Formula & Space group & System & Method & Remark & Result \\
\hline
IrFe2Si & P4mm & - & r²SCAN + SOC & - & magnetocrystalline anisotropy energy per unit volume 2.14 MJ/m³; E_MAE 0.32 meV per magnetic atom; anisotropy field 4.4 T; magnetic hardness parameter √(K/(μ₀M_s²)) 1.35; upper bound on (BH)_max 294 kJ/m³; spin magnetization 1.22 T \\
a-GeAsTeS (atomic ratio Ge:As:Te:S = 15:29:10:46) & - & - & r²SCAN with HSE06's shift & a learned potential made the glass & n(1550 nm) 2.638 \\
marcasite-type RuP2 & Pnnm & at 300 K & r2SCAN & - & force from third-order IFCs as % of that from second-order IFCs at classical thermal displacements 11; % of heat-carrying phonon scattering from 4ph processes 2; tunnelling contribution as a percentage of thermal conductivity 0.00 \\
SnCrTl2F6 & Pmmn & - & r²SCAN+U & - & energy above the convex hull 123 meV per atom; mass density 6.20 g/cc; E_form (SOC) -2.232 eV atom⁻¹ \\